Calculated properties

We ran r²SCAN on CoRhIr in Imm2, No. 44 and found that its free-carrier plasma frequency is 5.65 eV, its RMS Fermi velocity is 3.58 ×10⁵ m/s, its ρλ is 6.20 ×10⁻¹⁶ Ω m², its lowest Drude plasma frequency is 4.94 eV, its maximum Drude plasma frequency is 6.58 eV and its resistivity scaling figure of merit ρλ for the best axis is 4.93 ×10⁻¹⁶ Ω m².

When C₁₂H₉ClN₄Pt in C2/c, No. 15 is calculated with r²SCAN+rVV10, the m* of holes at 5° from the c-axis is 18 m₀ and the hole effective mass at 5° from the normal to the bc plane is 30 m₀.

When SrLaPd₄Si₄ in P4/mmm, No. 123 is calculated with r²SCAN, the free-carrier plasma frequency is 4.83 eV, the RMS Fermi velocity is 5.56 ×10⁵ m/s, the ρλ is 12.5 ×10⁻¹⁶ Ω m², the lowest Drude plasma frequency is 4.65 eV, the maximum Drude plasma frequency is 5.17 eV and the resistivity scaling figure of merit ρλ for the best axis is 12.3 ×10⁻¹⁶ Ω m².

We ran r²SCAN+rVV10 on AgSn₄Te₅ in I4/mmm, No. 139 and found that its Vzz(Ag) is 1.13 ×10²¹ V/m² and its asymmetry parameter of the electric field gradient at Ag is 0.00.

When Tl3SrMn2Cl9 in P-3m1 is calculated with r²SCAN+U+rVV10, the ΔE to next VB (same spin) is 0.00 eV.

When Zn₃STe₂ in Cmc2₁, No. 36 is calculated with r²SCAN+D3(BJ), the me* is 0.14 m₀.

When holes in ZnInAlTe3Se in P1 is calculated with HSE06 + SOC, the peak τ-scaled power factor σS²/τ at 300 K is 10 ×10¹⁰ W/(m K² s), the peak τ-scaled power factor σS²/τ at 600 K is 31 ×10¹⁰ W/(m K² s) and the peak τ-scaled power factor σS²/τ at 900 K is 50 ×10¹⁰ W/(m K² s).

When CaPtGa₂ in Cmcm, No. 63 is calculated with r²SCAN (remark: without LO-TO splitting), the maximum zone-center phonon frequency (no LO-TO splitting) is 231 cm^-1.

When a (1 0 0) slab of Ag₁₆Cu₈AuP₇Se₃₂ in P1, No. 1 is calculated with r²SCAN, the surface formation energy is 0.3 J/m2.

When Sc₂Se₃ in P2₁/m, No. 11 (at T = 300 K) is calculated with r²SCAN+rVV10, the cubic anharmonicity of the forces at classical thermal amplitudes as a percentage of the harmonic term is 18, the four-phonon percentage of the total scattering rate of heat-carrying phonons is 5 and the coherence contribution to lattice thermal conductivity in percent is 3.

We ran r²SCAN on Ba3GaAlSn2 in Imm2 (remark: metallic, and in good metals electrons carry most of the heat) and found that its K/G is 1.51, its longitudinal elastic wave velocity (vl) is 3.57 km s⁻¹, its transverse speed of sound is 2.11 km s⁻¹, its average acoustic velocity is 2.34 km s⁻¹, its Debye characteristic temperature is 212 K and its lower limit of lattice thermal conductivity is 0.40 W m-1 K-1.

When Pd2AgZn2 in P4/mbm is calculated with r²SCAN, the unscreened plasma energy of the conduction electrons is 6.35 eV, the smallest principal value of unscreened ħω_p is 6.27 eV, the −Re(ε)/Im(ε) at a wavelength of 633 nm is 0.59, the total solar absorptance of an opaque surface is 32 %, the luminous transmittance of a 10 nm thick film is 36 % and the spectral width of the indefinite-permittivity range is 0.00 eV.

We ran r²SCAN + SOC on electrons in Cu2ZnSiTeSe3 in Cm (remark: The undoped crystal's own electrons and holes change the coefficient by 10 μV/K or more up to 10¹⁸ per cm³ at 900 K, and the second set's often at heavier doping and lower temperature too. Those values hang on the gap, and on giving electrons and holes the same relaxation time. r2SCAN usually makes a gap too narrow. HSE06 gives these bands a gap of 1.27 eV) and found that its peak thermoelectric power factor per relaxation time at 300 K for a thermopower magnitude of 100 μV/K or more is 2.9 ×10¹⁰ W/(m K² s), its peak thermoelectric power factor per relaxation time at 600 K for a thermopower magnitude of 100 μV/K or more is 10 ×10¹⁰ W/(m K² s) and its peak thermoelectric power factor per relaxation time at 900 K for a thermopower magnitude of 100 μV/K or more is 27 ×10¹⁰ W/(m K² s).

When NaLiSeO₄ in I-4, No. 82 is calculated with GW (G₀W₀@HSE06), the calculated largest Eg near the Fermi energy is 8.230 eV and the calculated gap between the highest occupied and lowest unoccupied levels is 8.230 eV.

When CdHg₂ZnTeS₃ in Amm2, No. 38 is calculated with r²SCAN, the formation enthalpy is -0.5 eV atom⁻¹.

When Hf₂Ag₃In₂ in C2/m, No. 12 is calculated with r²SCAN, the L* (CIELAB colour) is 79, the redness (a*) is -2, the CIELAB yellow-blue coordinate b* is 2 and the C* value in CIELAB color space is 3.

We ran r²SCAN+rVV10 on Cu₂CdSiSe₄ in Pmn2₁, No. 31 and found that its formation enthalpy is -0.5 eV atom⁻¹.

We ran r²SCAN+rVV10 on Ba₂InTiSe₅ in Cmc2₁, No. 36 and found that its elastic constant C44 is 21.3 GPa, its elastic constant C55 is 33.1 GPa and its elastic constant C66 is 26.7 GPa.

When Mg₂MnIn₃S₈ in C2/m, No. 12 (at T = 300 K) is calculated with r²SCAN, the lattice thermal conductivity is 4.3 W m-1 K-1, the isotopically pure lattice thermal conductivity is 4.3 W m-1 K-1, the lattice thermal conductivity κL for 100 nm grains is 2.4 W m-1 K-1, the phononic thermal diffusivity is 2.5 mm²/s, the CV per unit volume is 1.73 MJ/(m³ K) and the heat-capacity-weighted relative anharmonic linewidth (% of phonon frequency) is 2.2.

We ran PBEsol+DMFT on IrNiIn₄ in P4/mmm, No. 123 and found that its largest screened d-shell local moment in the paramagnetic phase is 0.027 Bohr magnetons, its maximum short-time (τ = 0) d-shell moment is 0.934 Bohr magnetons and its effective mass enhancement is 1.060.

We ran r²SCAN on cristobalite-type PNO in I2₁2₁2₁, No. 24 (+1.6% strain applied along the [100] axis) and found that its unit-cell parameter a is 4.517 Å, its b lattice parameter is 4.799 Å, its unit-cell parameter c is 6.979 Å, its crystallographic density Dx is 2.678 g/cc, its ⟨dNN⟩ is 1.574 Å and its shortest bond length from P to its first coordination sphere is 1.563 Å.

We ran r²SCAN+U+rVV10 on LiMoOF₄ in P4/n, No. 85 and found that its shear modulus is 19 GPa and its elastic modulus is 47 GPa.

We ran HSE06 on Hf₂ZrNi₄As₄ in Pm, No. 6 and found that its bandgap calculated with spin–orbit coupling (SOC) is 0.00 eV.

We ran r²SCAN on BaPtPb₃ in I4mm, No. 107 and found that its interband contribution to ε2 at 3 eV is 13 and its interband contribution to ε2 at 5 eV is 6.3.